DFT results

RbAg2NbS4 (No. 28) was studied in r2SCAN+rVV10, where its ρ equals 3.72 g/cm³, its energy relative to the most stable decomposition products equals 22 meV per atom and its cohesive energy equals 4.13 eV per atom.
CaZn12 (No. 139) was studied in r2SCAN meta-GGA, where its formation energy per atom equals -0.15 eV per atom.
LiLaPdPb (No. 216) was studied in GGA-PBE, where its magnetic moment per atom equals 0.00 Bohr magnetons per atom.
Within r2SCAN meta-GGA, RuAsO4 (No. 65) is found to have a ρ of 6.59 g/cm³, an energy relative to the most stable decomposition products of 105 meV per atom, a cohesive energy of 4.53 eV per atom and an electronic DOS g(E_F) of 0.11 per eV per atom.
Within GGA-PBEsol, Ca3ZnF8 (No. 65) (under biaxial strain of -3.6% in the (100) plane, other dimensions fixed) is found to have an average nearest-neighbor distance ⟨d_NN⟩ of 2.078 Å, a minimum distance from Ca to its nearest neighbors of 2.154 Å and a first-shell Ca bond distance (max.) of 2.215 Å.
Cu (copper) (No. 225) was studied in r2SCAN meta-GGA, where its near-Fermi-level density of states (DOS, window half-width ≈ 0.2 eV) equals 0.286 states/eV per atom, its Fermi-surface average of v_F equals 11.41 10⁵ m/s, its isotropic shear modulus μ (Hill approximation) equals 57.55 GPa, its VRH Young's modulus equals 154.4 GPa, its c11 equals 200.9 GPa and its c12 equals 143.6 GPa. In the lab, it shows a shear modulus of 45.5 GPa (polycrystal, 293 K), a Young's modulus of 117 GPa (fcc), a C11 of 168 GPa (fcc, single crystal, 298 K) and a C12 of 121 GPa (single crystal, 300 K).
Within r2SCAN, from the optical spectrum, ScAlB4 (No. 71) is found to have an ω_p,intra of 5.48 eV.
SiNCl (No. 29) was studied in r2SCAN+D4, where its magnetic moment per atom equals 0.00 Bohr magnetons per atom.